DFT results

PBEsol run on CrB-type MnB, -0.8% (010) biaxial strain finished: density of states within about 0.2 eV of the Fermi level = 0.651 states/eV per atom, mean Fermi velocity = 2.619 10⁵ m/s, spin polarisation near the Fermi level = 20.23 %, largest spin moment on one atom = 1.555 μB, energy relative to the unstrained cell = 1.874 meV/atom, mean in-plane stress, positive in tension = -4.451 GPa
LDA run on BaAuInGa2 in Imm2, on the lattice of BaZnInGa2 finished: density of states within about 0.2 eV of the Fermi level = 0.389 states/eV per atom
BEEF-vdW run on Cu2Rh5 in Immm finished: density of states within about 0.2 eV of the Fermi level = 1.344 states/eV per atom
HSE06 run on Rh2TaB4 in Immm, -1.5% uniaxial deformation along [001] finished: density of states within about 0.2 eV of the Fermi level = 0.171 states/eV per atom, energy relative to the unstrained cell = 3.432 meV/atom, uniaxial stress, positive in tension = -7.764 GPa
r2SCAN run on Ti2Hf2CN3 in Pmmm, at the lattice parameters of Hf2Zr2CN3 finished: density of states within about 0.2 eV of the Fermi level = 0.375 states/eV per atom
r2SCAN run on AuBa2Se in Cmcm, (001) surface plane, film thickness 11.8 Å finished: density of states within about 0.2 eV of the Fermi level = 0.655 states/eV per atom
r2SCAN+SOC run on Au5Pd4Sc in P-1, (001) surface plane, film thickness 18.2 Å finished: density of states within about 0.2 eV of the Fermi level = 0.327 states/eV per atom
LDA run on CrFe4Rh in F-43m, +1.5% biaxial strain in the (001) plane (remark: doubtful) finished: density of states within about 0.2 eV of the Fermi level = 0.946 states/eV per atom, spin polarisation near the Fermi level = 27.12 %, largest spin moment on one atom = 1.613 μB, magnetocrystalline anisotropy (positive for an easy axis) = -0.020 meV/atom, magnetocrystalline anisotropy per volume (positive for an easy axis) = -0.292 MJ/m³, orbital moment of the most magnetic element = 0.013 μB